Calculated properties

| Crystal | Symmetry | Theory | Colour CIELAB (L*) | Colour CIELAB (a*) | Colour CIELAB (b*) | Colour CIELAB (C*) |
|---|---|---|---|---|---|---|
| MgIrAl intermetallic | P$\bar{6}$2m, hexagonal | r²SCAN | 83 | -3 | 3 | 4 |
| thallium lead iridium oxide TlPbIrO$_4$ | Imma, orthorhombic | r²SCAN | 49 | -1 | -4 | 4 |
| MgPdZn$_{11}$ intermetallic | C2/m, monoclinic | r²SCAN | 90 | 0.00 | 1 | 1 |
| LaSeS | P4/nmm, tetragonal | r²SCAN | 62 | 28 | 26 | 38 |
| Ba$_3$Mg$_7$In$_2$ intermetallic | P2/m, monoclinic | r²SCAN | 81 | -1 | 4 | 4 |
| zirconium palladium phosphide ZrPdP | P$\bar{6}$2m, hexagonal | r²SCAN | 72 | 0.00 | 0.00 | 1 |
| scandium selenide Sc$_3$Se$_4$ | C2/m, monoclinic | r²SCAN | 57 | -4 | -10 | 11 |
| L12 scandium trialuminide | - | r²SCAN | 83 | -3 | 0.00 | 3 |
| tricopper silicide | P6$_3$/mmc, hexagonal | r²SCAN | 66 | 13 | -16 | 20 |
| HfZrZn$_2$Ga intermetallic | Amm2, orthorhombic | r²SCAN | 76 | 2 | 1 | 3 |
| Pd7InAs2 | I4/mmm | r²SCAN | 81 | 1 | 6 | 6 |
| SrRh$_2$Ga$_2$ intermetallic | I4/mmm, tetragonal | r²SCAN | 77 | 7 | 1 | 7 |
| Mg$_2$Pt$_4$Zn$_3$ intermetallic | C2/m, monoclinic | r²SCAN | 81 | -1 | 5 | 5 |
| La$_6$RhIr$_2$Pt intermetallic | R3, rhombohedral | r²SCAN | 72 | -1 | -2 | 3 |
| LaPdCuAl$_2$ intermetallic | P4/nmm, tetragonal | r²SCAN | 79 | 0.00 | 3 | 3 |
| calcium nickel germanide CaNi$_4$Ge$_2$ | P4$_2$/mnm, tetragonal | r²SCAN | 80 | 2 | 4 | 4 |
| Sc$_4$IrZn$_3$ intermetallic | P4/mmm, tetragonal | r²SCAN | 74 | 0.00 | 6 | 6 |
| Sc$_4$Pd$_5$Pt intermetallic | C2/m, monoclinic | r²SCAN | 75 | -1 | 8 | 8 |
| Zr3NiIrCuAl3 | P-6 | r²SCAN | 81 | -3 | 8 | 9 |
| La$_3$Co$_2$Sn$_7$ intermetallic | Cmmm, orthorhombic | r²SCAN | 78 | -1 | 2 | 2 |
| Y$_5$As$_4$Se | Immm, orthorhombic | r²SCAN | 64 | -2 | -2 | 3 |
| CaPd$_2$Au$_5$ intermetallic | Pbam, orthorhombic | r²SCAN | 79 | 1 | 6 | 6 |
| SrYMg$_2$ intermetallic | P4/mmm, tetragonal | r²SCAN | 74 | 6 | -3 | 7 |
| Y$_3$RhCu$_3$ intermetallic | C2/m, monoclinic | r²SCAN | 79 | 0.00 | 5 | 5 |